According to r2SCAN, Au₂Zn₃ (space group Fdd2, #43) has an electron occupation of the 5d subshell per gold atom of 9.8, a gold 5d band centre (filled states only, Fermi level at zero) of -5.51 eV, an electron occupation of the 3d subshell per zinc atom of 10 and a zinc 3d band centre (filled states only, Fermi level at zero) of -8.20 eV. According to r2SCAN, MgAu6Zn2 (space group P-3m1) has an electron occupation of the 5d subshell per gold atom of 9.8, a gold 5d band centre (filled states only, Fermi level at zero) of -4.73 eV, an electron occupation of the 3d subshell per zinc atom of 10 and a zinc 3d band centre (filled states only, Fermi level at zero) of -7.75 eV. At the r2SCAN+rVV10 level, Tl5Te2At (space group I4/mcm) shows an electron occupation of the 6s subshell per thallium atom of 1.8, a thallium 6s band centre (filled states only, valence band top at zero) of -5.25 eV, an electron occupation of the 6p subshell per thallium atom of 1.2, an electron occupation of the 5s subshell per tellurium atom of 1.7, a tellurium 5s band centre (filled states only, valence band top at zero) of -10.68 eV and an electron occupation of the 5p subshell per tellurium atom of 4.3. At the r2SCAN level, EuMgPb (space group Pnma, #62) shows an electron occupation of the 6p subshell per lead atom of 3.6 and a lead 6p band centre (filled states only, Fermi level at zero) of -1.99 eV. At the r2SCAN level, Ca₅Zn₄In (space group P4/mmm, #123) shows an electron occupation of the 3d subshell per zinc atom of 10, a zinc 3d band centre (filled states only, Fermi level at zero) of -7.16 eV, an electron occupation of the 5s subshell per indium atom of 1.6, an indium 5s band centre (filled states only, Fermi level at zero) of -5.18 eV, an electron occupation of the 5p subshell per indium atom of 3.0 and an indium 5p band centre (filled states only, Fermi level at zero) of -1.49 eV. At the r2SCAN+rVV10 level, C₂₈H₂₀N₄O₁₀ (space group P1̄, #2) shows an electron occupation of the 2p subshell per nitrogen atom of 2.9 and a nitrogen 2p band centre (filled states only, valence band top at zero) of -6.46 eV. At the r2SCAN+rVV10 level, C16H12N2OS (space group P-1) shows an electron occupation of the 2p subshell per carbon atom of 2.7, a carbon 2p band centre (filled states only, valence band top at zero) of -5.18 eV, an electron occupation of the 1s subshell per hydrogen atom of 0.7, a hydrogen 1s band centre (filled states only, valence band top at zero) of -6.17 eV, an electron occupation of the 2p subshell per oxygen atom of 4.7 and an oxygen 2p band centre (filled states only, valence band top at zero) of -3.19 eV. According to r2SCAN, Co2AuSn4 (space group R-3m) has an electron occupation of the 5p subshell per tin atom of 2.7 and a tin 5p band centre (filled states only, Fermi level at zero) of -3.57 eV.